{"compound": "monoclinic Ga2Se3 (010) covered by fcc Ag (100)", "method": "r²SCAN+rVV10 with HSE06 band edges", "remark": "this method failed a lab check: a barrier's change between two metals on one substrate", "Schottky barrier height for electrons [eV]": 1.10, "Schottky barrier height for holes [eV]": 0.956}
{"compound": "cubic GaP (110) covered by monoclinic MoO2 (010)", "method": "r²SCAN+rVV10 with HSE06 band edges", "remark": "this method failed a lab check: a barrier's change between two metals on one substrate", "Schottky barrier height for electrons [eV]": 1.28, "Schottky barrier height for holes [eV]": 0.93}
{"compound": "single-layer SnS2 in contact with 1T-TaSe2", "method": "r²SCAN+rVV10 with HSE06 band edges", "remark": "this method failed a lab check: a barrier's change between two contacts, against spectra", "Schottky barrier height for electrons [eV]": 0.297, "Schottky barrier height for holes [eV]": 2.17}
{"compound": "Pnma PtSi(100) on F-43m GaSb(110)", "method": "r²SCAN+rVV10 with HSE06 band edges", "remark": "this method failed a lab check: a barrier's change between two metals on one substrate", "Schottky barrier height for electrons [eV]": 0.53, "Schottky barrier height for holes [eV]": 0.08}
{"compound": "rhombohedral NaBiO3 (0001) covered by L10 NbIr (101)", "method": "r²SCAN+rVV10 with HSE06 band edges", "remark": "this method failed a lab check: a barrier's change between two metals on one substrate", "Schottky barrier height for electrons [eV]": -0.55, "Schottky barrier height for holes [eV]": 3.18}
{"compound": "substitutional Ga on the Ge/Si site at the NiSi0.5Ge0.5(10-1)/Si0.5Ge0.5(111) interface", "system": "areal density 1.88 × 10¹⁴ cm⁻²", "method": "r²SCAN", "remark": "an idealized interface; this method failed its lab check", "n-type Schottky barrier height [eV]": 0.47, "p-type SBH [eV]": 0.13}
{"compound": "orthorhombic BaTiO3 (100) covered by hexagonal Ti (10-11)", "method": "r²SCAN+rVV10 with HSE06 band edges", "remark": "this method failed a lab check: a barrier's change between two metals on one substrate", "Schottky barrier height for electrons [eV]": 0.18, "Schottky barrier height for holes [eV]": 3.34}
{"compound": "Ga(010) on BN(110) (zinc blende structure)", "method": "r²SCAN+rVV10 with HSE06 band edges", "Schottky barrier height for electrons [eV]": 2.78}
{"compound": "Im-3m Ta(110) on F-43m BAs(110)", "method": "r²SCAN+rVV10 with HSE06 band edges", "remark": "this method failed a lab check: a barrier's change between two metals on one substrate", "Schottky barrier height for electrons [eV]": 0.979, "Schottky barrier height for holes [eV]": 0.775}
{"compound": "Al (001) deposited on SnO2 (110) (rutile type)", "method": "r²SCAN+rVV10 with HSE06 band edges", "Schottky barrier height for electrons [eV]": -0.56}
{"compound": "Im-3m Nb(110) on I4/m CsAgO(101)", "method": "r²SCAN+rVV10 with HSE06 band edges", "remark": "this method failed a lab check: a barrier's change between two metals on one substrate", "Schottky barrier height for electrons [eV]": 0.54, "Schottky barrier height for holes [eV]": 2.20}
{"compound": "ZrZn on GaN(000-1)", "method": "r²SCAN with HSE06 band edges", "remark": "this method failed its lab check", "Schottky barrier height for electrons [eV]": 0.58, "Schottky barrier height for holes [eV]": 2.57}
{"compound": "MoAl5 on GaN(0001)", "method": "r²SCAN with HSE06 band edges", "remark": "this method failed its lab check", "Schottky barrier height for electrons [eV]": 0.84, "Schottky barrier height for holes [eV]": 2.31}
{"compound": "cubic Cs2PtCl6 (111) covered by AlB2-type YbSi2 (11-20)", "method": "r²SCAN+rVV10 with HSE06 band edges", "remark": "this method failed a lab check: a barrier's change between two metals on one substrate", "Schottky barrier height for electrons [eV]": 1.43, "Schottky barrier height for holes [eV]": 1.72}
{"compound": "a-Ta2O5 on a 4H-SiC substrate", "method": "r²SCAN with hybrid band edges", "remark": "a learned potential made the glass; this method failed a lab check: barrier for electrons", "electron barrier height [eV]": 0.463}
{"compound": "tetragonal Ga2AsP (100) [zincblende (110)] covered by cubic Ir (110)", "method": "r²SCAN+rVV10 with HSE06 band edges", "remark": "this method failed a lab check: a barrier's change between two metals on one substrate", "Schottky barrier height for electrons [eV]": 0.95, "Schottky barrier height for holes [eV]": 0.81}
{"compound": "trigonal La2O3 (0001) covered by monoclinic Nb2Se3 (10-1)", "method": "r²SCAN+rVV10 with HSE06 band edges", "remark": "this method failed a lab check: a barrier's change between two metals on one substrate", "Schottky barrier height for electrons [eV]": 2.63, "Schottky barrier height for holes [eV]": 2.65}
{"compound": "Sn substituting for Si at the PtSi(001)/Si(001) interface", "system": "areal density 0.84 × 10¹⁴ cm⁻²", "method": "HSE", "remark": "an idealized interface; the same calculation in r2SCAN failed its lab check", "n-type Schottky barrier height [eV]": 0.98, "p-type SBH [eV]": 0.17}
{"compound": "tetragonal MgF2 (110) covered by D03 LaMg3 (110)", "method": "r²SCAN+rVV10 with HSE06 band edges", "remark": "this method failed a lab check: a barrier's change between two metals on one substrate", "Schottky barrier height for electrons [eV]": 2.06, "Schottky barrier height for holes [eV]": 7.57}
{"compound": "CuZn (110) deposited on Al-terminated LiAlO2 (101) (γ-LiAlO2 type)", "method": "r²SCAN+rVV10 with HSE06 band edges", "Schottky barrier height for electrons [eV]": 3.15}
{"compound": "interface between HfRu and Ge (100)", "method": "r²SCAN with HSE06 band edges", "remark": "this method failed its lab check", "Schottky barrier height for electrons [eV]": 0.53, "Schottky barrier height for holes [eV]": 0.12}
{"compound": "Cr (110) deposited on LaAlO3 (10−14) (rhombohedral perovskite type)", "method": "r²SCAN+rVV10 with HSE06 band edges", "Schottky barrier height for electrons [eV]": 1.05}
{"compound": "interface between CrB and AlGaN2 (0001)", "method": "r²SCAN with HSE06 band edges", "remark": "this method failed its lab check", "Schottky barrier height for electrons [eV]": 2.11, "Schottky barrier height for holes [eV]": 2.08}
{"compound": "orthorhombic GeS (100) covered by tetragonal TiAl3 (101)", "method": "r²SCAN+rVV10 with HSE06 band edges", "remark": "this method failed a lab check: a barrier's change between two metals on one substrate", "Schottky barrier height for electrons [eV]": 0.859, "Schottky barrier height for holes [eV]": 0.829}